First-principles data

With HSE06, we obtain for the (100) face of KNOF₂ (Pnma) (13.8 Å film) a surface ionization energy of 7.9 eV. With r²SCAN, we obtain for the (010) surface of BePO2N (Cc) a surface ionization energy of 7.3 eV. With r²SCAN+rVV10, we obtain for the (111) face of Na₂LuBiTe₄ (P2/m) a surface ionization energy of 5.0 eV. Calculations on the (001) face of aluminum thiophosphate (P4̄2c) with r²SCAN+rVV10 yield a surface ionization energy of 6.5 eV. With HSE06, we obtain for the (0001) face of BaCa₂P₂ (P3̄m1) (outermost layer Ca, subsurface P, from the bulk band edges) a surface ionization energy of 3.3 eV. With r²SCAN, we obtain for the (0001) surface of SrGeTeO6 (P312) (ending in half a plane of Sr over 3 O, from the bulk band edges) a surface ionization energy of 4.8 eV. With r²SCAN, we obtain for the (010) face of PbCd₂SeTe₂ (Cm) (6.8 Å film) a surface ionization energy of 5.2 eV. Calculations on a sheet of As2Se3 with PBEsol yield an ionization energy of 5.1 eV. With r²SCAN+rVV10, we obtain for the (101) face of Cu₂MgSiTe₄ (I4̄2m) (outermost layer a half layer of Mg, subsurface Te, from the bulk band edges) a surface ionization energy of 5.2 eV. Calculations on the (112̄0) face of NaCd₄P₃ (R3̄m) (8.6 Å film) with HSE06 yield a surface ionization energy of 5.0 eV. Calculations on the (100) surface of GeO2 (Pna21) (5.2 Å film) with HSE06 yield a surface ionization energy of 9.4 eV. Calculations on the (110) surface of ZnAl2Se4 (Fd-3m) (ending in half a plane of Se over half a plane of Al, half a plane of Se and ZnAlSe2, from the bulk band edges) with r²SCAN yield a surface ionization energy of 6.6 eV. With LDA, we obtain for a (100) surface slab of InAlO₃ (about 10 Å thick (on the ordered crystal's own axes), with S for the outermost O) an ionization energy of 6.7 eV. With HSE06, we obtain for the (0001) face of W₇MoSe₁₆ (P6̄m2) (outermost layer 4 Se, subsurface 4 W, from the bulk band edges) a surface ionization energy of 5.2 eV. With r²SCAN, we obtain for the (100) face of bismuth indate (Pnma) (outermost layer 2 O, subsurface BiO, from the bulk band edges) a surface ionization energy of 6.1 eV. Calculations on the (100) face of SrCaO₂ (I4₁/amd) (outermost layer SrCaO₂, subsurface SrCaO₂, from the bulk band edges) with HSE06 yield a surface ionization energy of 4.7 eV.